Task: estimate the DFT-r2SCAN result for LiAlSi5 (Cmc21).
Answer: TD-DFT reflectivity R at λ = 58.4 nm 3.7 %, TD-DFT reflectivity R at λ = 30.4 nm 0.12 %, TDDFT absorption depth at 58.4 nm 106.1 nm and TDDFT absorption depth at 30.4 nm 357.7 nm

Task: estimate the DFT-r2SCAN result for tetragonal FKNb4O5 (#123).
Answer: TD-DFT reflectivity R at λ = 58.4 nm 8.2 %, TD-DFT reflectivity R at λ = 30.4 nm 3.31 %, TDDFT absorption depth at 58.4 nm 8.3 nm and TDDFT absorption depth at 30.4 nm 7.5 nm